According to r2SCAN, orthorhombic InRh₄Ti₃ (space group Pmma) has a colour CIELAB (L*) of 75, a colour CIELAB (a*) of 0.00, a colour CIELAB (b*) of -4 and a colour CIELAB (C*) of 4.
At the r2SCAN level, cubic SnAgLaCa (space group F4̄3m) shows a colour CIELAB (L*) of 78, a colour CIELAB (a*) of -3, a colour CIELAB (b*) of -8 and a colour CIELAB (C*) of 9.
According to r2SCAN, tetragonal CuRh₄Mg₅ (space group P4/mmm) has a colour CIELAB (L*) of 82, a colour CIELAB (a*) of -1, a colour CIELAB (b*) of 3 and a colour CIELAB (C*) of 3.
At the r2SCAN level, rhombohedral Ti₅C₄O (space group R3̄m) shows a colour CIELAB (L*) of 72, a colour CIELAB (a*) of -6, a colour CIELAB (b*) of -5 and a colour CIELAB (C*) of 8.
At the r2SCAN level, LaAu3Si (space group I4mm) shows a colour CIELAB (L*) of 81, a colour CIELAB (a*) of 1, a colour CIELAB (b*) of 12 and a colour CIELAB (C*) of 12.
According to r2SCAN, cubic AlZnAgLa (space group F4̄3m) has a colour CIELAB (L*) of 82, a colour CIELAB (a*) of 3, a colour CIELAB (b*) of 9 and a colour CIELAB (C*) of 10.
At the r2SCAN level, cubic InAuCuZr (space group F4̄3m) shows a colour CIELAB (L*) of 74, a colour CIELAB (a*) of -1, a colour CIELAB (b*) of -2 and a colour CIELAB (C*) of 2.
At the r2SCAN level, monoclinic In₇Cu₄Y₃ (space group C2/m) shows a colour CIELAB (L*) of 79, a colour CIELAB (a*) of 3, a colour CIELAB (b*) of 3 and a colour CIELAB (C*) of 4.
According to r2SCAN, orthorhombic Pd₄La₃As₄ (space group Immm) has a colour CIELAB (L*) of 72, a colour CIELAB (a*) of 2, a colour CIELAB (b*) of 5 and a colour CIELAB (C*) of 6.
At the r2SCAN level, hexagonal Ti₂Hf₃Ge₃ (space group P6₃/mcm) shows a colour CIELAB (L*) of 78, a colour CIELAB (a*) of -2, a colour CIELAB (b*) of 1 and a colour CIELAB (C*) of 2.
According to r²SCAN+rVV10, monoclinic La₆Si₂AsTe₃ (space group C2/m) has a colour CIELAB (L*) of 63, a colour CIELAB (a*) of -3, a colour CIELAB (b*) of -4 and a colour CIELAB (C*) of 5.
At the r2SCAN level, tetragonal BiSn₄In₅ (space group P4/mmm) shows a colour CIELAB (L*) of 94, a colour CIELAB (a*) of -1, a colour CIELAB (b*) of -1 and a colour CIELAB (C*) of 1.
According to r2SCAN, Ca3MgIn12 (space group P4/mmm) has a colour CIELAB (L*) of 94, a colour CIELAB (a*) of 0.00, a colour CIELAB (b*) of 1 and a colour CIELAB (C*) of 1.
At the r2SCAN level, tetragonal InAg₃Sr₂Ge₄ (space group P4̄m2) shows a colour CIELAB (L*) of 74, a colour CIELAB (a*) of -1, a colour CIELAB (b*) of -1 and a colour CIELAB (C*) of 2.
At the r2SCAN level, cubic Rh₃Pu (space group Pm3̄m) shows a colour CIELAB (L*) of 82, a colour CIELAB (a*) of 3, a colour CIELAB (b*) of 0.00 and a colour CIELAB (C*) of 3.
According to r2SCAN, tetragonal InRh₅YAs₂ (space group P4/mmm) has a colour CIELAB (L*) of 83, a colour CIELAB (a*) of 1, a colour CIELAB (b*) of 6 and a colour CIELAB (C*) of 6.
According to r2SCAN, PbY2O2 (space group I4/mmm) has a colour CIELAB (L*) of 70, a colour CIELAB (a*) of 29, a colour CIELAB (b*) of 31 and a colour CIELAB (C*) of 42.
At the r2SCAN level, CrFe2Rh (space group Pmm2) shows a colour CIELAB (L*) of 82, a colour CIELAB (a*) of -1, a colour CIELAB (b*) of 1 and a colour CIELAB (C*) of 2.
At the r2SCAN level, BaAg2Si2 (space group P4/nmm) shows a colour CIELAB (L*) of 75, a colour CIELAB (a*) of 5, a colour CIELAB (b*) of 18 and a colour CIELAB (C*) of 19.
According to r2SCAN, tetragonal SnVY (space group P4/nmm) has a colour CIELAB (L*) of 70, a colour CIELAB (a*) of 4, a colour CIELAB (b*) of -6 and a colour CIELAB (C*) of 7.
At the r2SCAN level, orthorhombic Al₄AuNiY₂ (space group Amm2) shows a colour CIELAB (L*) of 79, a colour CIELAB (a*) of 1, a colour CIELAB (b*) of 4 and a colour CIELAB (C*) of 4.
According to r2SCAN, ScNi3 (space group Pm-3m) has a colour CIELAB (L*) of 83, a colour CIELAB (a*) of -1, a colour CIELAB (b*) of 3 and a colour CIELAB (C*) of 3.
At the r2SCAN level, hexagonal Ni₄LaCaSi₂ (space group P6̄m2) shows a colour CIELAB (L*) of 75, a colour CIELAB (a*) of -2, a colour CIELAB (b*) of 4 and a colour CIELAB (C*) of 5.
At the r2SCAN level, orthorhombic In₃LaSr₂ (space group Cmmm) shows a colour CIELAB (L*) of 83, a colour CIELAB (a*) of 1, a colour CIELAB (b*) of 2 and a colour CIELAB (C*) of 2.
According to r2SCAN, orthorhombic Ti₂Y₂LiO₅S₂ (space group Immm) has a colour CIELAB (L*) of 47, a colour CIELAB (a*) of -1, a colour CIELAB (b*) of -8 and a colour CIELAB (C*) of 8.
According to r2SCAN, monoclinic Rh₃BaAs₂ (space group C2/m) has a colour CIELAB (L*) of 77, a colour CIELAB (a*) of 0.00, a colour CIELAB (b*) of 6 and a colour CIELAB (C*) of 6.
According to r2SCAN, hexagonal GaAu₃Sr (space group P6₃/mmc) has a colour CIELAB (L*) of 82, a colour CIELAB (a*) of -1, a colour CIELAB (b*) of -3 and a colour CIELAB (C*) of 3.
According to r2SCAN, monoclinic Zn₃BaGe₂ (space group C2/m) has a colour CIELAB (L*) of 79, a colour CIELAB (a*) of -1, a colour CIELAB (b*) of -2 and a colour CIELAB (C*) of 2.
According to r2SCAN, tetragonal Al₂Y₂Ca (space group P4/mbm) has a colour CIELAB (L*) of 78, a colour CIELAB (a*) of 1, a colour CIELAB (b*) of 16 and a colour CIELAB (C*) of 16.
According to r2SCAN, Ca2Rh5B4 (space group Fmmm) has a colour CIELAB (L*) of 75, a colour CIELAB (a*) of 1, a colour CIELAB (b*) of 5 and a colour CIELAB (C*) of 5.
At the r2SCAN level, orthorhombic Zn₂Au₃Cu₃ (space group Immm) shows a colour CIELAB (L*) of 88, a colour CIELAB (a*) of 6, a colour CIELAB (b*) of 18 and a colour CIELAB (C*) of 19.
According to r2SCAN, orthorhombic TiAs₂ (space group Pnma) has a colour CIELAB (L*) of 79, a colour CIELAB (a*) of 0.00, a colour CIELAB (b*) of -1 and a colour CIELAB (C*) of 1.